hexagonal KSrYF₆ in P6̄ by r²SCAN => cell volume (9 atoms) 125.2 Å³
triclinic Sr₃BiO₅ in P1 by r²SCAN => cell volume (18 atoms) 327.2 Å³
cubic LiRh₂Ga in Fm3̄m by HSE06 => cell volume 203.3 Å³, number of atoms in the cell 16, volume per atom 12.70 Å³
cubic Rb₃Bi in Fm3̄m by PBE => cell volume 765.1 Å³, number of formula units Z 4, volume per atom 47.82 Å³